According to HSE12s, TaW5 (C2/m) has a conventional cell volume of 192.8 Å³ and a number of formula units Z of 2.

At the r²SCAN level, tetragonal Sr2Pd4GeP3 (#115) shows a conventional cell volume of 184.5 Å³, a number of formula units Z of 1 and a volume per atom of 18.45 Å³.

At the MACE-MPA-0 (machine-learned potential) level, tetragonal CdGa2O4 (#82) shows a conventional cell volume (Z = 2) of 211.0 Å³.

According to PET-OMAD-S (machine-learned potential), Ca4NiS6 (R-3c) has a conventional cell volume (hexagonal axes, Z = 6) of 1325 Å³.

According to PBEsol, rhombohedral Ga3Al5N7As (#160) has a conventional cell volume (hexagonal axes) of 570.4 Å³, a number of formula units Z of 3 and a volume per atom of 11.88 Å³.

According to PBEsol, orthorhombic Eu2Cu2In (#71) has a conventional cell volume (10 atoms) of 221.6 Å³.

According to PET-OMat-S (machine-learned potential), tetragonal Na2LiTaS4 (#111) has a conventional cell volume (Z = 1) of 292.3 Å³.

At the PBEsol level, rhombohedral FePdNi2 (#160) shows a conventional cell volume (hexagonal axes) of 142.2 Å³ and a number of formula units Z of 3.

According to MACE-MPA-0 (machine-learned potential), triclinic Sn4SiGe3N8 (#1) has a conventional cell volume (16 atoms) of 264.3 Å³ and a volume per atom of 16.52 Å³.

According to r²SCAN, Ca2TiSnO6 (P21/c) has a conventional cell volume of 235.0 Å³, a number of formula units Z of 2 and a volume per atom of 11.75 Å³.

According to r²SCAN, B1 ThC has a conventional cell volume of 154.2 Å³, a number of atoms in the cell of 8 and a volume per atom of 19.28 Å³.

At the PBEsol level, BeRh (Pm-3m) shows a conventional cell volume of 20.88 Å³ and a number of atoms in the cell of 2.

According to r²SCAN, tetragonal ZnBeF4 (#88) has a conventional cell volume (24 atoms) of 226.8 Å³.

According to SCAN+rVV10, L10 NiFe (P4/mmm) has a conventional cell volume of 21.74 Å³ and a number of atoms in the cell of 2.

At the r²SCAN level, rhombohedral Bi6WO12 (#148) shows a conventional cell volume (hexagonal axes) of 884.1 Å³ and a number of atoms in the cell of 57.

At the PET-OMAD-S (machine-learned potential) level, tetragonal Hf3SiCN3 (#99) shows a conventional cell volume of 90.25 Å³ and a number of atoms in the cell of 8.